Calculated properties

Crystal, Symmetry, Case, Functional, Remark, Surface energy σ [J m-2]
Pt-Ni-Cu compound PtNi2Cu3, Cm, "(010) surface plane, slab thickness = 5.2 Å", r²SCAN, doubtful, 1.98
titanium mercury nitride (Ti4Hg2N), Fd-3m, (110) surface plane, GGA-PBEsol, -, 1.55